DFT results

Compound & Space group & Case & Method & Refractive index at λ = 589 nm from the Bethe–Salpeter equation \\
\hline
Ca1 Co1 H6 Li1 & F$\bar{4}$3m, cubic & ε$_{biax}$ = +1% in the (110) plane & HSE06+BSE & 2.041 \\